DFT results

Sr2PO3N (space group Pnma), Er on Sr's site, site 4c at 0.01 0.25 0.2 | r²SCAN with HSE06 band edges (remark: further charges may be stable) | ZPL (h⁺ capture at q = 0): 4.41 eV | E_rel (h⁺ capture at q = 0): 1.17 eV | mean phonon energy of the q → q + 1 hole-capture transition with q = 0: 55 meV | lower bound on the Huang–Rhys factor S for hole capture in charge state 0: 21.2 | classical energy barrier for hole capture by multiphonon emission at charge 0: 2.22 eV | peak emission energy Eem for hole capture at charge 0 (if radiative): 3.23 eV
Br6SrTh (space group Pmma, no. 51), thulium substituting for thorium (Tm(Th)) | r²SCAN+rVV10 with HSE06 band edges (remark: further charges may be stable) | zero-phonon line (ZPL) for electron capture at q = 0: 2.84 eV | E_rel (e⁻ capture at q = 0): 1.04 eV | average vibrational quantum for electron capture by a centre of charge 0: 17 meV | lower bound on the Huang–Rhys factor S for electron capture in charge state 0: 61.1 | classical NMP barrier (e⁻ capture, initial charge state 0): 0.78 eV | photoluminescence peak energy for radiative recombination of a conduction-band electron with the defect in charge state 0: 1.80 eV
Ba(OH)Br (space group Pnma), interstitial Br | r²SCAN with HSE06 band edges | zero-phonon line (ZPL) for electron capture at q = 0: 3.49 eV | E_rel (e⁻ capture at q = 0): 1.08 eV | average vibrational quantum for electron capture by a centre of charge 0: 45 meV | lower bound on the Huang–Rhys factor S for electron capture in charge state 0: 23.8 | classical NMP barrier (e⁻ capture, initial charge state 0): 1.34 eV | photoluminescence peak energy for radiative recombination of a conduction-band electron with the defect in charge state 0: 2.41 eV
Mg6O8Ti (space group Fm-3m, no. 225), aluminum substituting for titanium (Al(Ti)) | r²SCAN with HSE06 band edges (remark: further charges may be stable) | zero-phonon line (ZPL) for electron capture at q = 0: 3.96 eV | E_rel (e⁻ capture at q = 0): 1.47 eV | average vibrational quantum for electron capture by a centre of charge 0: 63 meV | lower bound on the Huang–Rhys factor S for electron capture in charge state 0: 23.1 | classical NMP barrier (e⁻ capture, initial charge state 0): 1.06 eV | photoluminescence peak energy for radiative recombination of a conduction-band electron with the defect in charge state 0: 2.50 eV
AgO3Ta (space group R-3c, no. 167), carbon substituting for oxygen (C(O)) | r²SCAN with HSE06 band edges (remark: further charges may be stable) | ZPL (h⁺ capture at q = -2): 2.23 eV | E_rel (h⁺ capture at q = -2): 0.65 eV | mean phonon energy of the q → q + 1 hole-capture transition with q = -2: 57 meV | lower bound on the Huang–Rhys factor S for hole capture in charge state -2: 11.4 | peak emission energy Eem for hole capture at charge -2 (if radiative): 1.58 eV
Cu10S13Te4 (space group Cm, no. 8), copper interstitial (Cu(i)) | r²SCAN with HSE06 band edges | ZPL (h⁺ capture at q = 0): 0.98 eV | E_rel (h⁺ capture at q = 0): 0.32 eV | mean phonon energy of the q → q + 1 hole-capture transition with q = 0: 11 meV | lower bound on the Huang–Rhys factor S for hole capture in charge state 0: 28.4 | classical energy barrier for hole capture by multiphonon emission at charge 0: 0.35 eV | peak emission energy Eem for hole capture at charge 0 (if radiative): 0.67 eV
BrNTh (space group P4/nmm, no. 129), thorium vacancy (V(Th)) | r²SCAN+rVV10 with HSE06 band edges | ZPL (h⁺ capture at q = 0): 2.03 eV | E_rel (h⁺ capture at q = 0): 1.02 eV | mean phonon energy of the q → q + 1 hole-capture transition with q = 0: 104 meV | classical energy barrier for hole capture by multiphonon emission at charge 0: 0.25 eV | peak emission energy Eem for hole capture at charge 0 (if radiative): 1.01 eV | FWHM at 300 K of the luminescence from hole capture by a centre of charge 0: 0.78 eV
orthorhombic Mo3O12Sc2, oxygen vacancy (V(O)), Wyckoff 8d, x = 0.24, y = 0.32, z = 0.49 | r²SCAN with HSE06 band edges (remark: further charges may be stable) | ZPL (h⁺ capture at q = +1): 3.51 eV | E_rel (h⁺ capture at q = +1): 0.98 eV | mean phonon energy of the q → q + 1 hole-capture transition with q = +1: 83 meV | lower bound on the Huang–Rhys factor S for hole capture in charge state +1: 11.9 | classical energy barrier for hole capture by multiphonon emission at charge +1: 1.62 eV | peak emission energy Eem for hole capture at charge +1 (if radiative): 2.52 eV
O12Sc6Te (space group R-3, no. 148), magnesium substituting for scandium (Mg(Sc)) | r²SCAN with HSE06 band edges (remark: further charges may be stable) | zero-phonon line (ZPL) for electron capture at q = 0: 4.23 eV | E_rel (e⁻ capture at q = 0): 1.18 eV | average vibrational quantum for electron capture by a centre of charge 0: 60 meV | lower bound on the Huang–Rhys factor S for electron capture in charge state 0: 19.8 | classical NMP barrier (e⁻ capture, initial charge state 0): 1.95 eV | photoluminescence peak energy for radiative recombination of a conduction-band electron with the defect in charge state 0: 3.04 eV
Ga3N4Sc (space group Cm, no. 8), vanadium substituting for scandium | hybrid DFT (HSE06) (remark: further charges may be stable) | zero-phonon line (ZPL) for electron capture at q = +2: 1.93 eV | E_rel (e⁻ capture at q = +2): 0.62 eV | average vibrational quantum for electron capture by a centre of charge +2: 92 meV | lower bound on the Huang–Rhys factor S for electron capture in charge state +2: 6.7 | classical NMP barrier (e⁻ capture, initial charge state +2): 0.70 eV | photoluminescence peak energy for radiative recombination of a conduction-band electron with the defect in charge state +2: 1.32 eV
PbCl2-type CaF2, chlorine substituting for fluorine (Cl(F)), 4c site (0.48, 0.25, 0.84) | r²SCAN with HSE06 band edges (remark: further charges may be stable) | zero-phonon line (ZPL) for electron capture at q = +1: 8.37 eV | E_rel (e⁻ capture at q = +1): 1.84 eV | average vibrational quantum for electron capture by a centre of charge +1: 45 meV | lower bound on the Huang–Rhys factor S for electron capture in charge state +1: 41.1 | classical NMP barrier (e⁻ capture, initial charge state +1): 5.77 eV | photoluminescence peak energy for radiative recombination of a conduction-band electron with the defect in charge state +1: 6.52 eV
B-Nb2O5, oxygen vacancy (V(O)), Wyckoff position 8f (0.11, 0.45, 0.97) | DD-RSH-CAM (remark: further charges may be stable) | ZPL (h⁺ capture at q = +1): 3.91 eV | E_rel (h⁺ capture at q = +1): 1.14 eV | mean phonon energy of the q → q + 1 hole-capture transition with q = +1: 84 meV | lower bound on the Huang–Rhys factor S for hole capture in charge state +1: 13.6 | classical energy barrier for hole capture by multiphonon emission at charge +1: 1.69 eV | peak emission energy Eem for hole capture at charge +1 (if radiative): 2.77 eV